Computed values

r2SCAN+rVV10 predicts that rhombohedral Ba₂NF (10-14) grown on cubic BaSnO₃ (110), lattice match 2 has a work of separation of 1.08 J/m², a shortest distance across of 1.41 Å and an interface dipole of -2.39 eV.
r2SCAN+rVV10 predicts that P63/mmc Hf(0001) on I-42d ZnGeAs2(101) (remark: this method failed a lab check: work of separation) has a work of separation of 2.77 J/m².
r2SCAN+rVV10 predicts that cubic Ca (110) grown on tetragonal InGaP₂ (112) [zincblende (110)] (remark: this method failed a lab check: work of separation) has a work of separation of 2.19 J/m².
r2SCAN+rVV10 gives Im-3m W(100) on Pm-3m ScPd3(100), fit 3 a work of separation of 4.28 J/m², a shortest distance across of 2.49 Å and a contact potential of -0.239 eV.
r2SCAN+rVV10 gives I4/mmm In(101) on Fd-3m Ge(111), fit 3 (remark: this method failed a lab check: work of separation) a work of separation of 1.38 J/m².
r2SCAN+rVV10 gives orthorhombic AlInN₂ (100) [wurtzite (11-20)] grown on cubic CsBr (110) a work of separation of 0.443 J/m², a shortest distance across of 2.89 Å and an interface dipole of 0.995 eV.
r2SCAN+rVV10 predicts that orthorhombic InS (010) grown on hexagonal SrIn₂P₂ (10-10) has a work of separation of 0.70 J/m², a shortest distance across of 2.56 Å and an interface dipole of 2.66 eV.
r2SCAN+rVV10 gives Cmcm LaRh(001) on Fm-3m Li2S(111), fit 2 (remark: this method failed a lab check: work of separation) a work of separation of 0.875 J/m².
r2SCAN+rVV10 predicts that P42/mnm MoO2(100) on Fd-3m Ge(100) (remark: this method failed a lab check: work of separation) has a work of separation of 1.28 J/m².
r2SCAN+rVV10 predicts that trigonal SnS₂ (0001) grown on orthorhombic K₂S₃ (110) has a work of separation of 0.272 J/m², a shortest distance across of 3.17 Å and an interface dipole of 1.37 eV.
r2SCAN+rVV10 gives hexagonal WSe₂ (0001) grown on trigonal BaMg₂As₂ (0001), lattice match 2 a work of separation of 0.394 J/m², a shortest distance across of 2.85 Å and an interface dipole of 0.0263 eV.
r2SCAN+rVV10 gives P3121 GeO2(10-10) on Fm-3m ZrO2(110) a work of separation of 2.14 J/m², a shortest distance across of 1.72 Å and an interface dipole of 2.17 eV.